Simulation summary

Within PET-OMAD-S (machine-learned potential), Pb$_{3}$Se$_{2}$Te [P$\bar{3}$m1] is found to have a third-law entropy at 298.15 K of 320.88 J/(mol K).

Within PET-OMAD-S (machine-learned potential), ordered Ga$_{0.5}$Al$_{0.5}$P [P$\bar{4}$m2] is found to have a lowest q = 0 optical phonon frequency ν$_{opt}$ (minus sign if imaginary) of 113.5 cm⁻¹, an average linear thermal expansion coefficient at 300 K of 3.696 ppm/K, an average Grüneisen parameter at 300 K of 0.511, a molar heat capacity at constant pressure and 300 K of 42.76 J/(mol K) and a third-law entropy at 298.15 K of 48.86 J/(mol K).

Within a learned potential, quasi-harmonic to first order, at constant pressure, on a structure that the potential relaxed and DFT didn't, CLu$_{2}$Sn MAX phase is found to have a constant-pressure heat capacity at 300 K from a machine-learning potential of 90.4 J/(mol K).

Within a learned potential, harmonic, at constant volume, on a structure that the potential relaxed and DFT didn't, KNa2B3O6 [C2/c] (element: Na) is found to have a harmonic heat capacity at 298 K by a learned potential of 193 J/(mol K).

Within PBEsol, quasi-harmonic to first order, at constant pressure, with the electrons' part, if any, intermetallic Y$_{2}$Hg$_{3}$Pb$_{3}$ [Pmmm] is found to have a constant-pressure heat capacity at 300 K calculated with PBEsol of 208.0 J/(mol K).

Within self-consistent phonons (a learned potential corrected by PBEsol, on DFT's structure as the potential relaxed it when warm), La3Lu [I4/mmm] (temperature: 300) is found to have a vibrational entropy at 300 K (SCPH, PBEsol-corrected ML potential) of 219.6 J/(mol K) and a temperature above which SCPH gives no imaginary phonon modes (PBEsol-corrected potential) of 0.0 K.

Within DFT-PBEsol, intermetallic Li$_{2}$RhGa [F$\bar{4}$3m] is found to have a lowest q = 0 optical phonon frequency ν$_{opt}$ (minus sign if imaginary) of 183.9 cm⁻¹, an average linear thermal expansion coefficient at 300 K of 14.38 ppm/K, an average Grüneisen parameter at 300 K of 1.420, a molar heat capacity at constant pressure and 300 K of 88.28 J/(mol K) and a third-law entropy at 298.15 K of 103.52 J/(mol K).

Within PBEsol, quasi-harmonic to first order, at constant pressure, with the electrons' part, if any, titanium copper antimonide (Ti$_{5}$CuSb$_{3}$) [P6$_{3}$/mcm] is found to have a constant-pressure heat capacity at 300 K calculated with PBEsol of 216.9 J/(mol K).